Calculated properties

MACE-MPA-0 (machine-learned potential) predicts that BaHfSn2O6 (space group P4mm, no. 99) has a unit-cell volume of 145.9 Å³ and a number of atoms in the cell of 10.
GGA-PBEsol gives Rb2O6IBr (space group R3m, no. 160) a unit-cell volume (hexagonal axes) of 539.9 Å³ and a number of atoms in the cell of 30.
rev-vdW-DF2 predicts that Cs4SnPbSb4 (space group I222, no. 23) has a unit-cell volume (Z = 2) of 950.8 Å³.
GFN1-xTB (tight binding) predicts that TiS2 (space group I41/amd) (remark: doubtful: it relaxed to a cell whose proportions differ from the given one's by over 8%) has a unit-cell volume (Z = 4) of 238.4 Å³.